Calculated properties

We ran r²SCAN on the 237Np Mössbauer spectrum of Tl2GaNp3O12 [P-1] and found that its site-averaged isomer shift δIS (rel. to NpAl2) is -66 mm/s.